Computed values

| Compound | Symmetry | Theory | Result |
|---|---|---|---|
| ZrHfS2Te2 | Cm | r2SCAN+D3(BJ) | unit cell volume 325.4 Å³; number of formula units Z 2 |
| NbTiSi4 | F222 | PET-OMat-S (machine-learned potential) | unit cell volume 348.0 Å³; number of formula units Z 4 |
| In2La2BaSe7 | Pbam | r²SCAN | unit cell volume 674.4 Å³; number of atoms in the cell 24; volume per atom 28.10 Å³ |
| Cu2LaO4 | I41/a | MACE-MPA-0 (machine-learned potential) | unit cell volume 344.3 Å³; number of formula units Z 4; volume per atom 12.30 Å³ |
| Al2Sr3S6 | I4/mmm | r²SCAN | unit cell volume 512.6 Å³; number of atoms in the cell 22 |
| ZnCdSSe | P3m1 | PBE+D3(BJ) | unit cell volume 95.09 Å³; number of atoms in the cell 4 |
| TaRuAl | I4mm | r²SCAN | unit cell volume (Z = 2) 91.18 Å³ |
| GdLi3Cl6 | C2/c | PBE+U | unit cell volume (40 atoms) 928.4 Å³; volume per atom 23.21 Å³ |
| Lu5Si6O17I5 | Fmmm | r2SCAN+rVV10 | unit cell volume (Z = 8) 4929 Å³; volume per atom 18.67 Å³ |
| Ga3In4BN8 | Pm | PET-OMat-S (machine-learned potential) | unit cell volume 208.2 Å³; number of atoms in the cell 16 |
| zinc oxide | Cm | rigid-ion Morse (force field) | unit cell volume 186.4 Å³; number of formula units Z 8; volume per atom 11.65 Å³ |
| AlNbHfC | P-3m1 | GGA-PBE | unit cell volume 125.4 Å³; number of atoms in the cell 8 |
| Ag3RbSeBr2 | Cmme | r²SCAN | unit cell volume 812.6 Å³; number of atoms in the cell 28 |
| Zn2AgHf | Fm-3m | mBEEF | unit cell volume (Z = 4) 259.0 Å³; volume per atom 16.19 Å³ |
| CuPtSc | I4mm | r²SCAN | unit cell volume (6 atoms) 95.59 Å³ |
| rock-salt gallium phosphide | Fm-3m | r²SCAN | unit cell volume (8 atoms) 134.1 Å³; volume per atom 16.76 Å³ |
| BeY4S2 | Cmcm | r²SCAN | unit cell volume 659.1 Å³; number of formula units Z 4 |
| α-germanium telluride | - | SCAN | unit cell volume (hexagonal axes) 158.7 Å³; number of atoms in the cell 6 |
| Al6As3SbP2 | Cm | MACE-MPA-0+D3(BJ) (machine-learned potential) | unit cell volume 542.7 Å³; number of atoms in the cell 24 |
| Mg4CaSi2 | P42/mnm | r²SCAN | unit cell volume 302.7 Å³; number of atoms in the cell 14; volume per atom 21.62 Å³ |
| RhRuTi2 | Fm-3m | LDA | unit cell volume (Z = 4) 224.6 Å³; volume per atom 14.03 Å³ |
| Rb5TlO4 | P21/m | r²SCAN | unit cell volume (Z = 2) 446.6 Å³; volume per atom 22.33 Å³ |
| cubic cesium tin iodide | Pm-3m | r2SCAN+rVV10 | unit cell volume (Z = 1) 233.1 Å³ |
| Al3Cu3Ru | R3m | r²SCAN | unit cell volume (hexagonal axes) 280.7 Å³; number of formula units Z 3 |